Computed values

We ran r2SCAN with HSE06 band edges on K on Ra's site in Ra2B5O9I (Pnn2) (site 4c at 0.22 0.55 0.15, in the growth that favours it most) (remark: further charges may be stable) and found that its formation energy with the Fermi level at midgap is 0.67 eV.
We ran r2SCAN+rVV10 with HSE06 band edges on a Mg_In center in tetragonal InAlSb2 (No. 122) (in the growth limit that most favours this defect) and found that its formation energy with the Fermi level at midgap is 0.12 eV.
When a V_Se center in cubic Hg3Se2Cl2 (No. 199) (in the growth limit that most favours this defect) is calculated with r2SCAN+rVV10 with HSE06 band edges (remark: further charges may be stable), the formation energy with the Fermi level at midgap is 0.90 eV.
We ran r2SCAN+rVV10 with HSE06 band edges on a V_Mg center in trigonal Na14Mg2Te9 (No. 147) (in the growth limit that most favours this defect) (remark: further charges may be stable) and found that its formation energy with the Fermi level at midgap is 1.40 eV.
When a Si_Zn center in stannite Cu2ZnSiS4 (in the growth limit that most favours this defect) is calculated with r2SCAN with HSE06 band edges, the formation energy with the Fermi level at midgap is 2.24 eV.
When a V_Nb center in cubic Au3NbTe4 (No. 215) (in the growth limit that most favours this defect) is calculated with r2SCAN+rVV10 with HSE06 band edges (remark: further charges may be stable), the formation energy with the Fermi level at midgap is 1.76 eV.
We ran r2SCAN with HSE06 band edges on a H_i center in monoclinic CuZnGaSe3 (No. 8) (in the growth limit that most favours this defect) and found that its formation energy with the Fermi level at midgap is 1.75 eV.
When a H_i center in tetragonal SrS2 (No. 140) (in the growth limit that most favours this defect) is calculated with r2SCAN with HSE06 band edges, the formation energy with the Fermi level at midgap is 1.09 eV.
When a Ti_Li center in ferroelectric LiNbO3 (in the growth limit that most favours this defect) is calculated with r2SCAN with HSE06 band edges (remark: further charges may be stable), the formation energy with the Fermi level at midgap is -3.72 eV.
When a Li_Mg center in rhombohedral LaMg3Bi3 (No. 148) (in the growth limit that most favours this defect) is calculated with r2SCAN+rVV10 with HSE06 band edges, the formation energy with the Fermi level at midgap is 0.28 eV.
We ran r2SCAN with HSE06 band edges on a V_Er center in hexagonal Er3CuSnS7 (No. 173) (in the growth limit that most favours this defect) (remark: further charges may be stable) and found that its formation energy with the Fermi level at midgap is 1.84 eV.
When an Al_Sc center in zircon-type ScPO4 (in the growth limit that most favours this defect) is calculated with r2SCAN with HSE06 band edges (remark: further charges may be stable), the formation energy with the Fermi level at midgap is 1.94 eV.
We ran r2SCAN with HSE06 band edges on a Mo_Si center in Si (in the growth limit that most favours this defect) (remark: further charges may be stable) and found that its formation energy with the Fermi level at midgap is 4.23 eV.
When a F_O center in orthorhombic Pb3ZrTi2O9 (No. 25) (1d (0.5, 0.5, 0.11), growth limit minimizing the defect's ΔH_f) is calculated with r2SCAN with HSE06 band edges (remark: further charges may be stable), the formation energy with the Fermi level at midgap is -0.31 eV.
When an Al_Si center in monoclinic K6Si2O7 (No. 14) (in the growth limit that most favours this defect) is calculated with r2SCAN with HSE06 band edges (remark: further charges may be stable), the formation energy with the Fermi level at midgap is 0.12 eV.
We ran r2SCAN with HSE06 band edges on a Cr_Ga center in cubic Ga7AlP8 (No. 216) (Wyckoff site 4a, (x, y, z) = (0, 0, 0), atomic chemical potentials minimizing the defect formation energy) and found that its formation energy with the Fermi level at midgap is 1.41 eV.
When Tm on Ag's site in chalcopyrite AgInS2 (I-42d) (in the growth that favours it most) is calculated with r2SCAN with HSE06 band edges (remark: further charges may be stable), the formation energy with the Fermi level at midgap is 1.22 eV.
When a F_O center in monoclinic Sr2SiO4 (lattice site 4e (0.29, 0.0, 0.57), growth environment where the defect forms most readily) is calculated with r2SCAN with HSE06 band edges, the formation energy with the Fermi level at midgap is 0.23 eV.
When I on Te's site in Y2Te3 (R-3m) (site 6c at 0 0 0.22, in the growth that favours it most) is calculated with r2SCAN+rVV10 with HSE06 band edges (remark: further charges may be stable), the formation energy with the Fermi level at midgap is 0.26 eV.
When a Mg_Tl center in rhombohedral KTlO2 (No. 166) (in the growth limit that most favours this defect) is calculated with r2SCAN with HSE06 band edges (remark: further charges may be stable), the formation energy with the Fermi level at midgap is 1.43 eV.
We ran r2SCAN with HSE06 band edges on a Sb_i center in stibiocolumbite (NbSbO4) (in the growth limit that most favours this defect) (remark: further charges may be stable) and found that its formation energy with the Fermi level at midgap is 1.69 eV.
We ran r2SCAN+rVV10 with HSE06 band edges on a N_S center in orthorhombic SrIn2S4 (No. 70) (Wyck. 32h, x/a = 0.01, y/b = 0.0, z/c = 0.16, allowed chemical potentials that minimize the defect's E_f) and found that its formation energy with the Fermi level at midgap is 2.80 eV.
We ran r2SCAN+rVV10 with HSE06 band edges on a H_i center in rhombohedral KLaTe2 (No. 166) (in the growth limit that most favours this defect) and found that its formation energy with the Fermi level at midgap is 1.72 eV.
We ran r2SCAN with HSE06 band edges on a Sc_i center in tetragonal LiScO2 (No. 141) (in the growth limit that most favours this defect) (remark: further charges may be stable) and found that its formation energy with the Fermi level at midgap is -2.91 eV.